We ran r2SCAN on tetragonal Ti-Mo-Mn compound Ti2MoMn (P4/mmm, tetragonal) and found that its unscreened plasma energy of free electrons is 3.74 eV, its least unscreened plasma energy over polarisations is 1.89 eV, its lowest plasmon is 13.96 eV, its plasmonic quality −ε1/ε2 at 633 nm is 0.13, its sunlight absorbed by an opaque piece is 39 % and its daylight through a 10 nm film is 20 %.
We ran r2SCAN on hexagonal hafnium palladium germanide HfPdGe (P-62m, hexagonal) and found that its field gradient Vzz (Hf) is 2.10 ×10²¹ V/m², its field gradient's asymmetry (Hf) is 0.79, its quadrupole coupling size (Hf) is 171 MHz, its highest NQR line (Hf) is 34.3 MHz, its field gradient Vzz (Pd) is -3.42 ×10²¹ V/m² and its field gradient's asymmetry (Pd) is 0.72.
We ran r2SCAN on orthorhombic Y-Ni-Al compound YNiAl4 (Cmcm, orthorhombic) and found that its plasma energy (a) is 5.2 eV, its plasma energy (b) is 2.9 eV and its plasma energy (c) is 4.7 eV.
When GeSi3C (R-3m) is calculated with PBEsol, the elastic constant C33 is 256.7 GPa, the elastic constant C44 is 56.26 GPa, the Poisson's ratio (Hill average) is 0.231, the longitudinal speed of sound in a polycrystal is 7.447 km/s, the transverse speed of sound in a polycrystal is 4.404 km/s and the elastic Debye temperature is 564.8 K.
We ran r2SCAN on trigonal Ti-Pd-Sn compound Ti3Pd4Sn2 (P-3m1, trigonal) and found that its mean Bader basin volume (Ti) is 11.3 Å³, its mean Bader basin volume (Pd) is 19.3 Å³ and its mean Bader basin volume (Sn) is 19.2 Å³.
We ran r2SCAN on Au2SbTe (R3m) and found that its states at Fermi level with spin-orbit coupling is 0.38 per eV per atom.
When tetragonal FeHfSbO6 (P42nm, tetragonal) is calculated with r2SCAN+U, the volume is 11.6 Å³/atom.
When monoclinic potassium uranium vanadium selenide K3UV2Se6 (C2/m, monoclinic) is calculated with r2SCAN+rVV10, the electron mass (at 17° from [10−1]) is 3.4 m_e, the electron mass (along b) is 6.9 m_e and the electron mass (at 9° from [101]) is 9.6 m_e.
We ran r2SCAN on tetragonal hafnium titanium chromium carbide HfTiCrC (P4mm, tetragonal) and found that its largest atomic moment is 2.55 μB, its magnetisation is 0.11 T, its size of the spin polarisation at Fermi level is 76 % and its lead of parallel spins over the best other order is -107 meV per magnetic atom.
We ran r2SCAN+rVV10 and r2SCAN on hexagonal TiS2 (titanium disulfide) (P63mc, hexagonal) and found that its largest shear thickness coupling k2 is 0.1 %, its largest clamped film e31f is 0.06 C/m² and its largest harvesting figure is 0.01 GPa.
We ran r2SCAN on HfCuAl (Amm2) and found that its nearest neighbours (Cu–Cu) is 2.48 Å, its nearest neighbours (Cu–Al) is 2.49 Å, its nearest neighbours (Hf–Cu) is 2.91 Å and its nearest neighbours (Hf–Al) is 2.96 Å.
When Sc2Zr (Cmcm) is calculated with r2SCAN, the field gradient Vzz (Sc) is 2.18 ×10²¹ V/m², the field gradient's asymmetry (Sc) is 0.29, the quadrupole coupling size (Sc) is 11.6 MHz, the highest NQR line (Sc) is 2.46 MHz, the field gradient Vzz (Zr) is 4.46 ×10²¹ V/m² and the field gradient's asymmetry (Zr) is 0.27.